Calculated properties

Task: estimate the r2SCAN meta-GGA result for Pb2SnTiO6 in Fm-3m.
Answer: cell volume 514.1 Å³ and number of atoms in the cell 40

Task: estimate the r2SCAN meta-GGA result for CoCu3Al4 in No. 229.
Answer: cell volume 198.7 Å³ and number of formula units Z 2

Task: estimate the r2SCAN meta-GGA result for Ca2CN2F2 in No. 164.
Answer: cell volume 99.45 Å³, number of atoms in the cell 7 and volume per atom 14.21 Å³

Task: estimate the r2SCAN meta-GGA result for GaAl3As4 in No. 215.
Answer: cell volume 182.9 Å³ and number of formula units Z 1

Q: What does EAM (force field) give for ZrW2 in Fd-3m?
A: The cell volume (Z = 8) is 444.3 Å³ and the volume per atom is 18.51 Å³.

Q: What does r2SCAN meta-GGA give for LaPd3Se4 in No. 223?
A: The cell volume is 354.7 Å³ and the number of atoms in the cell is 16.

Q: What does r2SCAN meta-GGA give for MgCd2HgS4 in P3m1?
A: The cell volume is 199.1 Å³ and the number of formula units Z is 1.

Task: estimate the r2SCAN meta-GGA result for CeMoSi in No. 59.
Answer: cell volume 124.0 Å³, number of atoms in the cell 6 and volume per atom 20.66 Å³